* BaPtWO6 (P312): G0W0+BSE E_opt (first bright exciton) 3.161 eV, index of refraction n at a wavelength of 589 nm accounting for electron-hole attraction 2.281